First-principles data

monoclinic TiMn5O8 (C2/m, No. 12) by PBE+U (remark: another spin order may be lower) → magnetic moment per formula unit 5.71 μB
triclinic Lu4Zr3O12 (P-1, No. 2) by r2SCAN+rVV10 → net magnetisation per formula unit 0.00 Bohr magnetons
cubic Pd3Tl (Pm-3m, No. 221) by r²SCAN → total magnetic moment per formula unit 0.00 μB
rhombohedral MoO (R3m, No. 160) by r²SCAN → total magnetic moment 0.00 μB per formula unit
KMoO2(AsO4) (P-1) by r2SCAN+rVV10 → net moment per formula unit 0.00 μB
ScZrSn (P4/nmm) by r²SCAN → magnetic moment 0.00 μB/formula unit
monoclinic BiIn2AsS6 (P2_1, No. 4) by r2SCAN+rVV10 → magnetic moment 0.00 μB per formula unit
monoclinic H4NiO2F2 (C2/m, No. 12) by LDA+U (remark: another spin order may be lower) → magnetic moment 2.00 μB per formula unit
orthorhombic TaTi2Fe3Co3Si3 (Imm2, No. 44) by TM (remark: another spin order may be lower) → total spin moment per formula unit 4.00 μB
tetragonal SrAc2S2F4 (I4/mmm, No. 139) by r2SCAN+rVV10 → total spin moment 0.00 μB per formula unit
wurtzite LiBr by HSE06+D3 → total spin moment 0.00 μB/formula unit
MnB2S4 (I-4) by r²SCAN → magnetic moment per formula unit 0.00 μB
orthorhombic VMnNi6 (Pmm2, No. 25) by PW91 (remark: another spin order may be lower) → magnetic moment 3.74 μB per formula unit
cubic AlV2O4 (Fd-3m, No. 227) by DFT-LDA → net magnetic moment 0.47 μB per formula unit
monoclinic W2Mo2Co (Cm, No. 8) by r²SCAN (remark: another spin order may be lower) → net magnetic moment 2.20 μB/formula unit
tetragonal LiMnPO4 (I-4, No. 82) by revPBE (remark: other calculations of this phase find no net moment) → magnetic moment 5.00 μB per formula unit